SrCaFe(PO₄)₂ (P1̄, #2); HSE; sizes of the largest moments within atomic spheres (Fe) 3.39 μB
Ni₂FeO₃ (Immm, #71); r²SCAN; shear modulus 77 GPa; Young's modulus 206 GPa